When La2NiRhSi4 [Amm2] is calculated with r²SCAN (remark: metallic, and in good metals electrons carry most of the heat), the B/G is 1.90, the longitudinal elastic wave velocity (vl) is 5.55 km s⁻¹, the speed of sound (transverse waves) is 3.09 km s⁻¹, the average sound speed v_avg is 3.44 km s⁻¹, the Debye temp. is 386 K and the lower limit of lattice thermal conductivity is 0.93 W/mK. When RaGeF6 [F-43m] is calculated with HSE, the calculated Eg is 8.76 eV. When Cu3P8S6Cl3 [Pnma] is calculated with r²SCAN, the average Bader volume per Cu atom is 14.1 Å³, the average Bader volume per P atom is 18.7 Å³, the average Bader volume per S atom is 28.9 Å³ and the average Bader volume per Cl atom is 28.8 Å³. We ran GGA-PBEsol on Y2IrCu3 [R-3m] (remark: without LO-TO splitting) and found that its highest-frequency Γ mode without LO–TO splitting is 250 cm-1. We ran r²SCAN on TiRu6Ga5 [Cmmm] and found that its real part of the relative permittivity at 633 nm is 7.2 and its ε2 at 633 nm is 10. When perovskite CaSnO3 is calculated with r2SCAN shifted to the HSE06 gap, the index of refraction for a-polarized light (589 nm) is 1.95, the RI at 589 nm (along b) is 1.95 and the n (E ∥ c, λ = 589 nm) is 1.96. We ran GGA-PBEsol on Mg2Ag6In [P4_2/mnm] and found that its rigidity modulus is 27 GPa and its elastic modulus is 74 GPa. When Sr4Zn2In [R-3m] is calculated with r²SCAN, the rigidity modulus is 13.2 GPa, the elastic modulus is 32.7 GPa, the Poisson's ratio is 0.24, the ρ is 4.05 g cm⁻³, the bulk modulus under hydrostatic loading is 21.0 GPa and the elastic anisotropy (universal index) is 0.23.